barium metatantalate (P-31m), H interstitial (H$_{i}$) by HSE06 hybrid DFT → transition level above valence band (+1/-1) 4.22 eV, transition level below conduction band (+1/-1) 1.71 eV
Pd$_2$GeO$_6$ (C2/m), calculated at 600 K by r2SCAN+rVV10 → lattice thermal conductivity within one 100 nm grain (a) 14 W/(m K), lattice thermal conductivity within one 100 nm grain (b) 28 W/(m K), lattice thermal conductivity within one 100 nm grain (c) 11 W/(m K)
GaAl(PO$_4$)$_2$ (C2) by r2SCAN meta-GGA (remark: signs depend on the cell's orientation) → piezoelectric strain coefficient (d34) 0.6 pC/N, piezoelectric strain coefficient (d36) -4.2 pC/N
film of Nb$_2$AlC on InGaAs$_2$ (001) by r2SCAN with HSE06 band edges (remark: this method failed its lab check) → electron barrier -0.23 eV, hole barrier 0.75 eV
AgInGeS4 (I-4) by r2SCAN meta-GGA (remark: signs depend on the cell's orientation) → second-harmonic coefficient (d31) 17.7 pm/V, second-harmonic coefficient (d14) -17.5 pm/V
lutetium niobate (C2/m), electron carriers by r2SCAN+SOC → Seebeck coefficient at 600 K (doping 1e+18 per cm³) -633 μV/K, Seebeck coefficient at 600 K (doping 1e+19 per cm³) -435 μV/K, Seebeck coefficient at 600 K (doping 1e+20 per cm³) -242 μV/K, Seebeck coefficient at 600 K (doping 1e+21 per cm³) -77 μV/K
Na$_3$TbDy$_2$O$_6$ (C2/m) by HSE06 hybrid DFT (remark: 4f levels left out) → calculated least direct gap 5.82 eV
NiCoMnF$_6$ (P4$_2$nm), calculated at 300 K by r2SCAN+U → cubic forces at classical thermal displacements percent of harmonic 23, four phonon percent of heat carrying phonons scattering 11, tunnelling percent of conductivity 9
WPd$_6$Ag (P4/mmm) by r2SCAN meta-GGA → width of hyperbolic range 0.00 eV, mean interband ε2 from 800 to 2500 nm 48
Ge7S2Se4Te (R3m), As substituting for Te, 1 in 4 by DFT (PBEsol) (remark: doubtful: it relaxed to a cell whose proportions differ from the given one's by over 8%) → substitution energy 0.3 eV
film of thallium on indium phosphide (001) by r2SCAN meta-GGA → interface energy 0.75 J/m²
NbMnP (Pnma) by r2SCAN meta-GGA (remark: metallic, and in good metals electrons carry most of the heat) → bulk over shear modulus 1.54, longitudinal sound speed 6.82 km/s, transverse sound speed 4.02 km/s, mean sound speed 4.46 km/s, Debye temperature 558 K, minimum lattice thermal conductivity 1.5 W/(m K)